Simulation summary

Within HISS, NbAu3 (P4/mmm) is found to have a unit cell volume (Z = 1) of 69.39 Å³.